Calculated properties

- orthorhombic Ti-Cu compound TiCu3 [Pmmn, #59]: r2SCAN meta-GGA highest phonon frequency 281 cm-1, mean phonon frequency 179 cm-1, Debye temperature of the mean phonon frequency 344 K, widest phonon gap 13 cm-1, zero point energy 33.3 meV/atom, isochoric specific heat at 298 K 0.391 J/(g K)
- monoclinic strontium palladium arsenide (SrPd3As2) [C2/m, #12]: r2SCAN meta-GGA electrons per atom (filled shells, Pd 4d) 9.3, band centre from the Fermi level (filled shells, Pd 4d) -3.18 eV, electrons per atom (filled shells, As 4s) 1.7, band centre from the Fermi level (filled shells, As 4s) -11.54 eV, electrons per atom (filled shells, As 4p) 3.8, band centre from the Fermi level (filled shells, As 4p) -3.75 eV
- tetragonal Ni-Pt-Cu compound NiPt4Cu4 [I4/mmm, #139]: r2SCAN meta-GGA states at the Fermi level per eV per atom of its element (Ni 3d) 1.29, states at the Fermi level per eV per atom of its element (Pt 5d) 0.83, states at the Fermi level per eV per atom of its element (Cu 3d) 0.20
- monoclinic TeSe2 [C2, #5], two-dimensional (2D) nanosheet, layer count 2: rVV10 cleavage energy 0.52 J/m²
- Sc2NiCuC [P4/mmm]: r2SCAN meta-GGA shear modulus 64.3 GPa, Young's modulus 166 GPa, Poisson ratio 0.29, density 5.05 g/cm³, hydrostatic bulk modulus 128 GPa, universal anisotropy index 1.0
- cubic cobalt aluminum fluoride (CoAlF6) [Fm-3m, #225]: HSE06 hybrid DFT computed least direct gap 3.88 eV
- hexagonal Mg-Rh-Pt-In compound Mg4RhPtIn2 [P-6m2, #187]: r2SCAN meta-GGA wavelength (dip in reflectance) 390 nm, reflectance (dip in reflectance) 41 %
- monoclinic sodium copper nickel fluoride (Na2CuNiF6) [P2_1/c, #14]: r2SCAN+U energy above hull 10 meV/atom, density 4.09 g/cm³